Within DFT-PBEsol, Rb2Zn3GeAs4 (C222) is found to have a conventional cell volume (Z = 2) of 481.6 Å³.
Within DFT-r2SCAN, Mg2Pd5Zn3 (P4/mmm) is found to have a conventional cell volume (10 atoms) of 146.1 Å³ and a volume per atom of 14.61 Å³.
As2STe2 (P2/m) was studied in r²SCAN+D3(BJ), where its conventional cell volume (10 atoms) equals 254.9 Å³ and its volume per atom equals 25.49 Å³.
Within SevenNet-0 (machine-learned potential), Pb2ZrTiO6 (P4/mmm) is found to have a conventional cell volume (10 atoms) of 137.0 Å³ and a volume per atom of 13.70 Å³.
Within r²SCAN+rVV10, Sn3IrS8 (R-3m) is found to have a conventional cell volume (hexagonal axes) of 780.5 Å³ and a number of atoms in the cell of 36.
Within PET-MAD-S 1.6 (machine-learned potential), Sr2TlTaO6 (Fm-3m) is found to have a conventional cell volume of 575.9 Å³ and a number of atoms in the cell of 40.
Fe4HfN5 (I-4) was studied in DFT-r2SCAN, where its conventional cell volume (20 atoms) equals 234.6 Å³.
Ni12SnSi3 (P4/mmm) was studied in DFT-r2SCAN, where its conventional cell volume (16 atoms) equals 174.9 Å³.
LaPdCuZn (R3m) was studied in r²SCAN+SOC, where its conventional cell volume (hexagonal axes) equals 240.4 Å³ and its number of atoms in the cell equals 12.
NiCuAl (Imm2) was studied in PET-OMAD-S (machine-learned potential), where its conventional cell volume (Z = 2) equals 70.28 Å³.
Within DFT-r2SCAN, Sc3AgAu (Cmcm) is found to have a conventional cell volume (Z = 4) of 413.4 Å³.
CoTi (P-3m1) was studied in EAM (force field), where its conventional cell volume equals 86.99 Å³, its number of formula units Z equals 3 and its volume per atom equals 14.50 Å³.
Within r²SCAN+rVV10, Ra3P4 (Fdd2) is found to have a conventional cell volume (Z = 8) of 1804 Å³.
Within DFT-PBEsol, Ta2MoLi (P4/mmm) is found to have a conventional cell volume (Z = 1) of 62.83 Å³ and a volume per atom of 15.71 Å³.
TiSn7O16 (Immm) was studied in DFT-r2SCAN, where its conventional cell volume (48 atoms) equals 570.2 Å³.
Ta4FeRh (P4/mcc) was studied in DFT-PBEsol, where its conventional cell volume (Z = 2) equals 191.5 Å³.
BaLaF5 (P4/mmm) was studied in DFT-HSE06, where its conventional cell volume (Z = 1) equals 109.6 Å³.
Sn2PbCdS4 (P4/mmm) was studied in PET-MAD-S 1.6 (machine-learned potential), where its conventional cell volume equals 193.7 Å³ and its number of formula units Z equals 1.
Within DFT-r2SCAN, IrAl3 (P63/mmc) is found to have a conventional cell volume (8 atoms) of 122.3 Å³ and a volume per atom of 15.29 Å³.
Hf3TiRh2 (P4mm) was studied in DFT-r2SCAN, where its conventional cell volume (6 atoms) equals 106.5 Å³.
Within rVV10, Bi2Sb2Se3Te3 (P2/m) is found to have a conventional cell volume of 321.3 Å³, a number of atoms in the cell of 10 and a volume per atom of 32.13 Å³.
Within DFT-PBE, TaGe (F-43m) is found to have a conventional cell volume of 200.2 Å³, a number of atoms in the cell of 8 and a volume per atom of 25.03 Å³.
Co2Sb2O5 (P41212) was studied in r²SCAN+U+rVV10, where its conventional cell volume equals 476.6 Å³ and its number of formula units Z equals 4.
SrLa3Mg4 (Cmmm) was studied in DFT-r2SCAN, where its conventional cell volume equals 523.7 Å³, its number of formula units Z equals 2 and its volume per atom equals 32.73 Å³.